Calculated properties

Task: estimate the PET-OMat-S (machine-learned potential) result for NbMn4P2 in P42/mnm.
Answer: volume of the unit cell 168.2 Å³ and number of formula units Z 2

Q: What does r²SCAN+U give for Mn3WO6 in R3?
A: The cell volume (hexagonal axes, 30 atoms) is 345.6 Å³.